Computed values

SnAuCs₂ (space group P-42m, tetragonal) was studied in r2SCAN, where its cell volume V (Z = 4) equals 712.6 Å³. barium oxide (BaO) (space group I4₁md, tetragonal) was studied in r2SCAN, where its unit cell volume (Z = 4) equals 162.7 Å³. CoFeY₂Ge₄ (space group C2, monoclinic) was studied in r2SCAN, where its cell volume V (48 atoms) equals 847.4 Å³ and its volume per atom equals 17.65 Å³. Within r2SCAN+U, Na2MnSiO4 (space group Pc) is found to have a unit cell volume of 209.3 Å³ and a number of atoms in the cell of 16. vanadium aluminum carbide MAX phase (space group P6₃/mmc, hexagonal) was studied in optB88-vdW, where its conventional cell volume (8 atoms) equals 96.05 Å³. Within r2SCAN+rVV10, In₂AgAsTe₂ (space group Cc, monoclinic) is found to have a volume of the unit cell of 759.8 Å³, a number of atoms in the cell of 24 and a volume per atom of 31.66 Å³. Within PET-OMat-S (machine-learned potential), TlK (space group P6₃/mmc, hexagonal) is found to have a unit cell volume (Z = 4) of 334.5 Å³. Within r2SCAN, AlScCa₃Sb₄ (space group C2/m, monoclinic) is found to have a volume of the conventional unit cell (36 atoms) of 1045 Å³.